Within r2SCAN+U, Cs3Fe2F9 [P63/mmc] is found to have an average on-site force constant of Cs of 36 N/m, an average on-site force constant of Fe of 352 N/m and an average on-site force constant of F of 103 N/m.
Al₂Te₅ [I4/m] was studied in r2SCAN+rVV10, where its average on-site force constant of Al equals 128 N/m and its average on-site force constant of Te equals 95 N/m.
Ba6Te5S [C2/m] was studied in r2SCAN+rVV10, where its average on-site force constant of Ba equals 60 N/m, its average on-site force constant of Te equals 59 N/m and its average on-site force constant of S equals 42 N/m.
Cs2PtCl4 [P4/mmm] was studied in r2SCAN+rVV10, where its average on-site force constant of Cs equals 32 N/m, its average on-site force constant of Pt equals 259 N/m and its average on-site force constant of Cl equals 87 N/m.